{"formula": "SrNa2P4O12 (tetragonal, P4/nbm, Z = 2)", "source": "lab-measured", "unit cell volume [Å³]": 484.2}